{"compound": "BiIn2Se4", "space_group": "Imma", "method": "r²SCAN+rVV10", "average QTAIM charge of Bi [e]": 1.17, "average QTAIM charge of In [e]": 1.06, "average QTAIM charge of Se [e]": -0.82}
{"compound": "NaErSe2", "space_group": "R-3m", "method": "DFT-r2SCAN", "electron DOS effective mass [m_0]": 1.4, "conduction-band effective DOS at room temperature [per cm³]": 4e+19, "energy difference between the first and second conduction bands [eV]": 2.38, "hole mass [m_0]": 0.73, "valence-band density-of-states effective mass [m_0]": 1.5, "300 K effective density of valence-band states NV [per cm³]": 4.6e+19}